Formula  Method  Remark  Calculated bandgap of the bottom layer [eV]  Calculated bandgap of the top layer [eV]
2D heterostructure MoSe2/GaGeTe  HSE06 with r²SCAN's spin-orbit shift  -  1.58  1.79
2D heterostructure MgBr2/ZrSe2  HSE06 with r²SCAN's spin-orbit shift  -  1.08  5.90
2D heterostructure BiTeI/WSi2N4  HSE06 with r²SCAN's spin-orbit shift  -  2.73  1.17
2D heterostructure PtTeS/WTeSe  HSE06 with r²SCAN's spin-orbit shift  unreliable, as it has next to no gap  1.493  1.230